Calculated properties

monoclinic AlAsO₄ (P2/c, #13) by r2SCAN meta-GGA → unit cell volume (Z = 2) 105.6 Å³
cubic Cd₂Pt (Fm3̄m, #225) by DFT (PBEsol) → unit cell volume (12 atoms) 255.0 Å³
purple plague (Al₂Au) (Fm3̄m, #225) by vdW-DF3-opt2 → unit cell volume (Z = 4) 220.9 Å³
trigonal Sn₂Al₂BaO₈ (P3̄, #147) by rigid-ion Morse (force field) → unit cell volume (Z = 1) 222.3 Å³
triclinic C₄₀H₄₂ (P1̄, #2) by PET-OMAD-S+D3(BJ) (machine-learned potential) (remark: doubtful: it relaxed to a cell whose proportions differ from the given one's by over 8%) → unit cell volume 689.5 Å³, number of formula units Z 1, volume per atom 8.409 Å³
monoclinic Sn₂CuAg₅ (Pm, #6) by r2SCAN meta-GGA → unit cell volume (8 atoms) 144.6 Å³
orthorhombic CoSi (Pmmn, #59) by MACE-MPA-0 (machine-learned potential) → unit cell volume (Z = 2) 44.26 Å³
cubic WIn (Pm3̄m, #221) by PW91 → unit cell volume 36.36 Å³, number of atoms in the cell 2
2H-SnS₂ by PBE+D3 → unit cell volume 69.92 Å³, number of formula units Z 1
trigonal Zn₃Pd₂ (P3̄m1, #164) by DFT (PBEsol) → unit cell volume (5 atoms) 78.03 Å³
trigonal Ir₂SrBa₃ (P3̄m1, #164) by r2SCAN meta-GGA → unit cell volume 519.0 Å³, number of formula units Z 2
tetragonal Mn₃As₂ (P4/nmm, #129) by r2SCAN meta-GGA → unit cell volume 204.9 Å³, number of formula units Z 2
LiClF6 (R-3) by PBEsol+D3 (remark: doubtful: it relaxed to a cell whose proportions differ from the given one's by over 8%) → unit cell volume (hexagonal axes) 308.0 Å³, number of formula units Z 3, volume per atom 12.83 Å³
tetragonal Zn₃Ni (P4/mmm, #123) by DFT-LDA → unit cell volume 49.15 Å³, number of formula units Z 1, volume per atom 12.29 Å³
cubic TaGe (F4̄3m, #216) by DFT (PBE) → unit cell volume (8 atoms) 201.4 Å³
Nb3MoAl4 (Pmm2) by SevenNet-0 (machine-learned potential) → unit cell volume (8 atoms) 133.3 Å³, volume per atom 16.66 Å³
orthorhombic PdGe by HSE06 hybrid DFT → unit cell volume 128.0 Å³, number of formula units Z 4
Ba4Al3Ge5 (P-6m2) by r2SCAN meta-GGA → unit cell volume 339.8 Å³, number of atoms in the cell 12
NbW3S7Se (P3m1) by rev-vdW-DF2 → unit cell volume 222.3 Å³, number of formula units Z 1, volume per atom 18.53 Å³
orthorhombic CaB₂O₆ (Immm, #71) by r2SCAN meta-GGA → unit cell volume (Z = 2) 221.8 Å³
SnO (Pmn21) by PBE+D3(BJ) → unit cell volume 74.17 Å³, number of formula units Z 2
monoclinic Ir₂Fe (P2₁/m, #11) by DFT (PBEsol) → unit cell volume 78.79 Å³, number of atoms in the cell 6
tetragonal MoTiPb₂O₆ (P4/mmm, #123) by CHGNet 0.3.0 (machine-learned potential) → unit cell volume (Z = 1) 132.7 Å³
Ti5Ru (Cmmm) by HISS → unit cell volume 193.1 Å³, number of formula units Z 2
cubic CdBeRh₃ (Pm3̄m, #221) by r2SCAN meta-GGA → unit cell volume (5 atoms) 71.55 Å³
tetragonal MoS₃ (P4/ncc, #130) by r2SCAN+D3(BJ) → unit cell volume 376.5 Å³, number of formula units Z 4
hexagonal YbC₆ (P6₃/mmc, #194) by MACE-MPA-0 (machine-learned potential) → unit cell volume 140.8 Å³, number of atoms in the cell 14, volume per atom 10.06 Å³
tetragonal In₂CdSiAs₄ (I4̄2m, #121) by HISS+SOC → unit cell volume (16 atoms) 410.8 Å³
Fe3Co4Sn (P4/mmm) by LAK → unit cell volume 104.9 Å³, number of formula units Z 1
orthorhombic Ga₄InAs₃Sb₂ (Imm2, #44) by r2SCAN meta-GGA → unit cell volume 525.7 Å³, number of formula units Z 2
cubic AsO₂ (Im3̄m, #229) by DFT-LDA → unit cell volume 400.3 Å³, number of atoms in the cell 36
cubic Pd₃Lu (Pm3̄m, #221) by vdW-DF3-opt2 → unit cell volume 66.36 Å³, number of formula units Z 1